DFT results

hexagonal MnWP2 (space group P63/mmc) by PBEsol => unit cell volume 105.4 Å³, number of formula units Z 2
monoclinic BaYZn3Ag (space group Cc) by PBEsol => unit cell volume (Z = 4) 557.0 Å³
trigonal W2Mo2S3Se5 (space group P3m1) by PBE+D3(BJ) => volume of the conventional unit cell 226.0 Å³, number of formula units Z 1
hexagonal KCaCO3F (space group P-6m2) by PBE => unit-cell volume (7 atoms) 103.8 Å³
monoclinic KPO2Br2 (space group C2/c) by r2SCAN+rVV10 => cell volume 592.8 Å³, number of formula units Z 4, volume per atom 24.70 Å³
tetragonal NbW7 (space group P4/mmm) by r2SCAN => conventional cell volume 128.7 Å³, number of formula units Z 1
monoclinic Mg5SnO6 (space group C2/m) by PBE => unit-cell volume (24 atoms) 261.1 Å³
cubic Fe2As (space group F-43m) by r2SCAN => cell volume V (Z = 4) 171.4 Å³
triclinic Bi2CuInO6 (space group P-1) by HSE06+D3 => conventional cell volume 131.3 Å³, number of atoms in the cell 10
orthorhombic CrTiTaC3 (space group Imm2) by HISS => unit cell volume (12 atoms) 121.7 Å³, volume per atom 10.14 Å³
wurtzite BP (space group P63mc) by r2SCAN => unit cell volume (4 atoms) 46.72 Å³, volume per atom 11.68 Å³
monoclinic Ta4NbWCN5 (space group Pm) by PBE => unit cell volume 138.5 Å³, number of formula units Z 1, volume per atom 11.54 Å³